When the strontium palladium gallium phosphide Sr2Pd6GaP (R-3m) is calculated with r²SCAN, the ratio of absorption cross-section to particle volume for a small sphere suspended in water at wavelengths of 400 to 700 nm is 19 μm²/μm³ and the ratio of absorption cross-section to particle volume for a small sphere suspended in water at wavelengths of 700 to 1350 nm is 6.1 μm²/μm³.
When the fcc palladium(110)/orthorhombic germanium selenide (001) contact, coincidence cell 3 is calculated with r²SCAN+rVV10 with HSE06 band edges (remark: this method failed a lab check: a barrier's change between two metals on one substrate), the electron barrier height is 0.781 eV and the hole barrier height is 0.551 eV.
When Cu2MnGa intermetallic (Fm-3m) is calculated with r²SCAN (remark: without LO-TO splitting), the ω_max(Γ) is 234 1/cm.
When the strontium yttrium sulfide Sr2YS3 (P-3m1) is calculated with r²SCAN, the electric field gradient Vzz at Sr is -1.37 ×10²¹ V/m², the asymmetry parameter of the electric field gradient at Sr is 0.00, the magnitude of the Sr quadrupole coupling constant is 10.1 MHz, the highest nuclear quadrupole resonance frequency of strontium is 1.68 MHz, the electric field gradient Vzz at Y is 1.02 ×10²¹ V/m² and the asymmetry parameter of the electric field gradient at Y is 0.00.